Ca3Er2PuN6 (C2/m) | r²SCAN (remark: 4f levels left out) | ΔE_hull 2 meV atom⁻¹ | density ρ 7.55 g/cc | total magnetic moment μ_tot excluding 4f electrons 2 μB per formula unit
palladinite (PdO), (201)-oriented surface | r²SCAN | work function 5.2 eV
NiZrSi (P6₃mc), on the lattice of TiNiSi | PBEsol | product of resistivity and electron mean free path along the c direction 37.05 10⁻¹⁶ Ω m²
Pt₆TaGe (P4/mmm) | r²SCAN | formation energy from the elements -0.5 eV atom⁻¹
BeSeO₃·H₂O (P2₁2₁2₁), S substituting for O, site 4a at 0.21 0.83 0.88 | r2SCAN with HSE06 band edges | (+1/0) level relative to the valence band maximum 1.45 eV | (+1/0) level's depth below the conduction band minimum 5.13 eV | (0/-1) level relative to the valence band maximum 5.20 eV | (0/-1) level's depth below the conduction band minimum 1.38 eV | (-1/-2) level relative to the valence band maximum 5.71 eV | (-1/-2) level's depth below the conduction band minimum 0.87 eV
In₂Al₂N₂PAs (Pmm2), -1% biaxial strain in the (100) plane | PBEsol | calculated bandgap 0.0 eV
Mg2Zn15Al2 (R-3m) | r²SCAN | D(EF) 0.26 per eV per atom
C14H12O8S4 (P-1), at 1.5 GPa | rVV10 (remark: doubtful) | electron effective mass m* 3.42 m_e